With PET-OMat-S (machine-learned potential), we obtain for Mg3N8Si4Zn in P1 a unit cell volume (16 atoms) of 172.5 Å³.
With r2SCAN meta-GGA, we obtain for Y4Pd3Sn in Pmm2 a volume of the conventional unit cell (Z = 1) of 189.9 Å³.
With DFT (PBEsol), we obtain for MgCdHg2Se4 (magnesium cadmium mercury selenide) in Fmm2 a unit cell volume of 898.0 Å³ and a number of formula units Z of 4.
With r2SCAN meta-GGA, we obtain for the Ag-Cu-Al compound AgCu2Al4 in R-3m a unit-cell volume (hexagonal axes, 21 atoms) of 347.9 Å³.
Calculations on HfI2O in R3m with rev-vdW-DF2 yield a unit cell volume (hexagonal axes) of 285.0 Å³, a number of formula units Z of 3 and a volume per atom of 23.75 Å³.
Calculations on Pt3RhO5 (platinum rhodium oxide) in Pm with r2SCAN meta-GGA yield a conventional cell volume of 446.0 Å³ and a number of atoms in the cell of 36.
Calculations on HfTiSi2 in Pmn21 with DFT (PBEsol) yield a volume of the conventional unit cell of 125.4 Å³, a number of atoms in the cell of 8 and a volume per atom of 15.68 Å³.
Calculations on ReS3SeTa in P3m1 with PBE+D3(BJ) yield a unit-cell volume of 109.4 Å³ and a number of formula units Z of 1.
With r2SCAN meta-GGA, we obtain for Sc4Rh7Ge6 (scandium rhodium germanide) in Im-3m a unit-cell volume (Z = 2) of 535.8 Å³.
With HSE06 hybrid DFT, we obtain for Ag2O4SiZn in Pc a cell volume V (Z = 2) of 211.4 Å³.
With PET-OMAD-S (machine-learned potential), we obtain for barium monosilicide (BaSi) in Cmcm a cell volume (8 atoms) of 241.8 Å³.
With r2SCAN meta-GGA, we obtain for CaInGe (calcium indium germanide) in C2/m a unit cell volume of 294.1 Å³, a number of atoms in the cell of 12 and a volume per atom of 24.51 Å³.
Calculations on the Cr-Ni compound CrNi4 in I4/m with MEAM (force field) yield a unit cell volume of 110.8 Å³ and a number of formula units Z of 2.
Calculations on Bi2OSe2 in P4/nmm with PET-OMat-S+D3(BJ) (machine-learned potential) yield a conventional cell volume of 238.2 Å³, a number of atoms in the cell of 10 and a volume per atom of 23.82 Å³.
With DFT (PBEsol), we obtain for InPSZn in R3m a unit cell volume (hexagonal axes, Z = 3) of 270.6 Å³ and a volume per atom of 22.55 Å³.
Calculations on WMoS2Se2 in P-6m2 with GFN1-xTB (tight binding) (remark: doubtful: it relaxed to a cell whose proportions differ from the given one's by over 8%) yield a cell volume V (6 atoms) of 109.0 Å³ and a volume per atom of 18.17 Å³.
With r²SCAN+rVV10, we obtain for Sn3As4 in I-42m a cell volume of 385.4 Å³ and a number of formula units Z of 2.
With PET-OMat-S (machine-learned potential), we obtain for Sr2HfMnO6 (strontium hafnium manganese oxide) in I4/m a unit cell volume of 252.0 Å³ and a number of formula units Z of 2.
Calculations on the Ta-Re-Pt compound Ta4Re3Pt in Im-3m with DFT (PBE) yield a cell volume V (Z = 2) of 265.1 Å³.
With r2SCAN meta-GGA, we obtain for Mo2CrB6 in P6/mmm a volume of the conventional unit cell of 76.14 Å³ and a number of atoms in the cell of 9.
Calculations on TaCoGe (tantalum cobalt germanide) in P63mc with DFT (PBEsol) yield a unit cell volume (Z = 2) of 84.78 Å³.
Calculations on the Sc-Ni-Ir compound Sc4NiIr2 in I4/mmm with r2SCAN meta-GGA yield a unit cell volume (14 atoms) of 251.4 Å³ and a volume per atom of 17.96 Å³.
Calculations on HfZr3S8 (hafnium zirconium sulfide) in C222 with MACE-MPA-0 (machine-learned potential) yield a unit cell volume of 572.5 Å³, a number of formula units Z of 2 and a volume per atom of 23.86 Å³.
Calculations on cubic lanthanum aluminium oxide in Pm-3m with DFT (PBEsol) yield a conventional cell volume (5 atoms) of 53.76 Å³ and a volume per atom of 10.75 Å³.